{"formula": "CrPdAl2", "sg": "P4/mmm", "xc": "r2SCAN + SOC", "MCA constant [MJ/m³]": -0.27, "magneto-crystalline anisotropy energy E_MCA [meV per magnetic atom]": -0.099}
{"formula": "Ag7Si", "sg": "Fm-3m", "xc": "HSE06", "incompressibility [GPa]": 93}
{"formula": "γ-MnS", "sg": "P63mc", "case": "(11-20) surface, ending in MnS over MnS", "xc": "r2SCAN", "m_loc of the uppermost Mn sites [Bohr magnetons]": 4.06}
{"formula": "Al2 Co1 Ir1", "sg": "Fm3̄m", "xc": "r2SCAN", "Co 3d electron count per atom (filled states)": 8.0, "normalized first moment of the occupied Co 3d projected density of states about E_F [eV]": -1.87, "Ir 5d electron count per atom (filled states)": 8.3, "normalized first moment of the occupied Ir 5d projected density of states about E_F [eV]": -3.64, "Al 3p electron count per atom (filled states)": 2.2, "normalized first moment of the occupied Al 3p projected density of states about E_F [eV]": -4.71}